Simulation summary

## ordered Mg0.8Zn0.2Se (#36), temperature: 300
Boltzmann equation in r2SCAN results
mean lattice thermal conductivity in r2SCAN at 300 K: 12.1 W/(m K)
lattice thermal conductivity in its worst direction at 300 K by the Boltzmann equation in r2SCAN: 10.33 W/(m K)
ratio of the best direction's lattice thermal conductivity to the worst's at 300 K by the Boltzmann equation in r2SCAN: 1.36
mean width of the phonons, as a share of their frequency, at 300 K by the Boltzmann equation in r2SCAN: 0.82 %
share of the lattice thermal conductivity that is tunnelling between modes at 300 K by the Boltzmann equation in r2SCAN: 1.83 %

## A-type Dy2O3, temperature: 300
Boltzmann equation in r2SCAN results
mean lattice thermal conductivity in r2SCAN at 300 K: 5.8 W/(m K)
lattice thermal conductivity in its worst direction at 300 K by the Boltzmann equation in r2SCAN: 5.63 W/(m K)
ratio of the best direction's lattice thermal conductivity to the worst's at 300 K by the Boltzmann equation in r2SCAN: 1.06
mean width of the phonons, as a share of their frequency, at 300 K by the Boltzmann equation in r2SCAN: 2.90 %
share of the lattice thermal conductivity that is tunnelling between modes at 300 K by the Boltzmann equation in r2SCAN: 5.00 %

## Lu5Tm3O12 (#148), temperature: 300
Boltzmann equation in r2SCAN results
mean lattice thermal conductivity in r2SCAN at 300 K: 13.3 W/(m K)
lattice thermal conductivity in its worst direction at 300 K by the Boltzmann equation in r2SCAN: 13.07 W/(m K)
ratio of the best direction's lattice thermal conductivity to the worst's at 300 K by the Boltzmann equation in r2SCAN: 1.05
mean width of the phonons, as a share of their frequency, at 300 K by the Boltzmann equation in r2SCAN: 1.27 %
share of the lattice thermal conductivity that is tunnelling between modes at 300 K by the Boltzmann equation in r2SCAN: 5.88 %